DFT results

[r2SCAN + spin-orbit coupling] As4GeSnZn2 (I-4, No. 82), free carriers (electrons) (remark: The undoped crystal's own electrons and holes change the coefficient by 10 μV/K or more up to 10¹⁸ per cm³ at 900 K, and the second set's often at heavier doping and lower temperature too. Those values hang on the gap, and on giving electrons and holes the same relaxation time. r2SCAN usually makes a gap too narrow. HSE06 gives these bands a gap of 0.82 eV): thermopower S with 1e+18 carriers/cm³ at 300 K = -106 μV/K, thermopower S with 1e+19 carriers/cm³ at 300 K = -42 μV/K, thermopower S with 1e+20 carriers/cm³ at 300 K = -63 μV/K